We ran r²SCAN on La$_5$ZnSi$_2$ [#140] and found that its plasma frequency is 1.74 eV, its v$_F$,rms is 2.19 ×10⁵ m/s, its electrical resistivity times electron MFP is 38.8 ×10⁻¹⁶ Ω m², its minimum plasma energy ħω_p is 1.72 eV, its ħω_p (max) is 1.78 eV and its product of resistivity and electron mean free path along the most favourable axis is 38.5 ×10⁻¹⁶ Ω m².
When Y$_6$P$_5$ [#12] is calculated with r²SCAN, the plasma frequency is 2.51 eV, the v$_F$,rms is 4.96 ×10⁵ m/s, the electrical resistivity times electron MFP is 40.2 ×10⁻¹⁶ Ω m², the minimum plasma energy ħω_p is 2.37 eV, the ħω_p (max) is 2.67 eV and the product of resistivity and electron mean free path along the most favourable axis is 35.4 ×10⁻¹⁶ Ω m².
We ran r²SCAN on AgGa$_4$ [#74] and found that its plasma frequency is 8.04 eV, its v$_F$,rms is 11.1 ×10⁵ m/s, its electrical resistivity times electron MFP is 8.95 ×10⁻¹⁶ Ω m², its minimum plasma energy ħω_p is 7.35 eV, its ħω_p (max) is 8.77 eV and its product of resistivity and electron mean free path along the most favourable axis is 8.07 ×10⁻¹⁶ Ω m².
When YMgAuGa [F-43m] is calculated with r²SCAN, the plasma frequency is 5.94 eV, the v$_F$,rms is 10.0 ×10⁵ m/s and the electrical resistivity times electron MFP is 14.0 ×10⁻¹⁶ Ω m².